formula; space group; system; theory; remark; charge state with the lowest formation energy at every EF in the gap [e]
InGaZnO4; P2/m; Si on Ga's site next to Sn on Ga's site, an ordered alloy; HSE06 hybrid DFT; shallow levels aren't counted; 2
rutile GeO2; -; F_{O}–Ga_{Ge} complex; HSE06 hybrid DFT; shallow levels aren't counted; 0
GaN; -; Ge_{Ga} center; HSE06 hybrid DFT; shallow levels aren't counted; 1
GaAs; -; Si_{As}–Si_{Ga} complex; HSE06 hybrid DFT; shallow levels aren't counted; 0